Calculated properties

Crystal & Symmetry & Case & Theory & Remark & Formation energy from the elements [eV per atom] & expt. \\
\hline
AlWNb$_{2}$ & P4/mmm, No. 123 & - & HSE06 & doubtful: it includes the strain energy of another functional's geometry & -0.17 & - \\
InLiSi$_{2}$O$_{6}$ & C2/c, No. 15 & - & r2SCAN & - & -2.66 & - \\
GaNi$_{8}$ & I4/mmm, No. 139 & - & r²SCAN+rVV10 & - & -0.10 & - \\
Ca$_{0.75}$Y$_{0.25}$Mo$_{6}$S$_{8}$ & R$\bar{3}$, No. 148 & configurationally random alloy & r2SCAN & - & -1.04 & - \\
CoCu$_{2}$O$_{4}$ & Fd$\bar{3}$m, No. 227 & - & r²SCAN+U & - & -0.82 & - \\
Bi2ZnB2O7 & Pba2 & - & r2SCAN & - & -1.94 & - \\
GaAlY$_{2}$ScN$_{5}$ & Cm, No. 8 & - & r2SCAN & - & -1.41 & - \\
Mg2Cd3S3Se2 & R3m & - & PBEsol & - & -0.89 & - \\
B1 yttrium(III) nitride & - & - & PET-OMat-S (machine-learned potential) & - & -1.79 & formation enthalpy = -1.55 eV/atom (fcc, 298 K) \\
Co3Ge2Si & P-6 & - & r2SCAN & - & -0.16 & - \\
K2Ag2TiS4 & C2 & - & PBEsol & - & -0.88 & - \\
BaBi6O4(PO4)4 & P-1 & - & r2SCAN & - & -2.09 & - \\
Al$_{2}$Cu$_{6}$Mg & C2/c, No. 15 & - & r2SCAN & - & -0.13 & - \\
Sr$_{3}$Se$_{2}$O$_{6}$Cl$_{2}$ & C2, No. 5 & - & r2SCAN & - & -2.26 & - \\
CaSrBa$_{2}$P$_{2}$O & Cmcm, No. 63 & - & TPSS & doubtful: it includes the strain energy of another functional's geometry & -1.72 & - \\
NiTiSc & P$\bar{6}$2m, No. 189 & - & r²SCAN+rVV10 & - & -0.33 & - \\
Ga$_{2}$AlTi$_{6}$N$_{3}$ & C2/m, No. 12 & ordered C2/m structure with 33% unlike-atom pairs & PET-OMat-S (machine-learned potential) & - & -1.18 & - \\
AuZr & P4/nmm, No. 129 & - & r2SCAN & - & -0.60 & - \\
FeCm$_{4}$OS$_{6}$ & P6$_{3}$mc, No. 186 & - & r2SCAN & - & -2.15 & - \\
Pb$_{0.244}$Mg$_{0.756}$Se & Fm$\bar{3}$m, No. 225 & configurationally random alloy & r²SCAN+rVV10 & - & -1.22 & - \\
BaMnS$_{2}$O$_{8}$ & C2/m, No. 12 & - & r²SCAN+U & - & -2.18 & - \\
Nb$_{12}$Cs$_{5}$O$_{32}$ & C2/m, No. 12 & - & r2SCAN & - & -2.81 & - \\
HfMo3S5Te3 & P3m1 & - & LDA & doubtful: it includes the strain energy of another functional's geometry & -0.81 & - \\
Co3RhAs4 & Pm & - & r2SCAN & - & -0.26 & - \\